r2SCAN meta-GGA predicts that a (010) slab of SnGeB6 (space group Imma, orthorhombic) (remark: may be polar) has a surface energy of 1.44 J/m2.